{"formula": "Y2CrMnSi2C", "sg": "Cm", "xc": "DFT (r2SCAN)", "atomic volume [A^3/atom]": 17}
{"formula": "InGa3S4", "sg": "Pm", "xc": "DFT (PBEsol)", "incompressibility [GPa]": 32}